DFT results

Na2LiAlH6 [Fm-3m]
functional: r2SCAN
mean optical dielectric constant: 3.32

ZnTiF₆ (zinc fluorotitanate) [No. 148]
functional: r2SCAN
mean optical dielectric constant: 2.50
orientationally averaged static dielectric constant ε(0): 8.2
mean energy ⟨ħω⟩ of the polar phonon modes: 60 meV
mean phonon energy: 37 meV

BaAgAuSnSe4 [C2]
functional: r²SCAN+rVV10 and r²SCAN
mean optical dielectric constant: 7.37

MgTaVO₆ [No. 102]
functional: r2SCAN
mean optical dielectric constant: 6.87